First-principles data

Cs2RbP2 (#15) was studied in r²SCAN+rVV10, where its quadrupole coupling size (Rb) equals 16.7 MHz, its highest NQR line (Rb) equals 8.85 MHz, its field gradient Vzz (P) equals -8.48 ×10²¹ V/m² and its field gradient's asymmetry (P) equals 0.12.